Within r2SCAN, harmonic, Ba3Lu2O6 (R-3c) (element: Lu) is found to have a one-dimensional root-mean-square displacement of lutetium at 298 K from r2SCAN of 0.071 Å.